First-principles data

r²SCAN+U+rVV10 gives KNaCo2Cl6 (C2/c, no. 15) a Weiss temperature of -28 K.
r2SCAN predicts that Na3MnCr2S6 (C2/m, no. 12) has a Weiss temperature of 124 K.
r²SCAN+U gives MnCrF4 (P21/c, no. 14) a Weiss temperature of -7.8 K.
r2SCAN predicts that MnS (Amm2, no. 38) has a Weiss temperature of -1580 K. Experiment gives MnS (Fm-3m) a Curie-Weiss temperature of -528 K (fcc magnetic ion lattice).
r2SCAN predicts that TlTi5Se8 (C2/m, no. 12) has a Weiss temperature of 370 K.
r²SCAN+U predicts that Sc2CrSbO8 (Cmmm) has a Weiss temperature of 2.9 K.
r2SCAN gives Na3CrRh2Se6 (C2/m, no. 12) a Weiss temperature of -8.6 K.
r2SCAN predicts that TlCoHfS3 (P21/m, no. 11) (remark: With all its spins parallel, the crystal lies 30 meV per spin above this order in r2SCAN, which is far less than in the model. So its spins don't follow the model, and none of these values can be relied on) has a Weiss temperature of -333 K.
r²SCAN+rVV10 predicts that Au(AsF6)2 (P-1) has a Weiss temperature of -1.5 K.
r²SCAN+rVV10 predicts that Rb2MnZr2Se6 (C2/m, no. 12) has a Weiss temperature of -18 K.
r2SCAN predicts that BiAlIrO6 (P-31c, no. 163) has a Weiss temperature of -514 K.
r2SCAN gives MgNiCo2O6 (P-1, no. 2) a Weiss temperature of -186 K.
r²SCAN+rVV10 predicts that RbGdSeS (R3m, no. 160) has a Weiss temperature of -11 K.
r²SCAN+U+rVV10 predicts that RbFeInCl6 (C2) has a Weiss temperature of -1.0 K.
r2SCAN gives GdMoO4F (P21/c) a Weiss temperature of -0.62 K.
r2SCAN gives K4Zn3PdF12 (Im-3m, no. 229) a Weiss temperature of -4.3 K.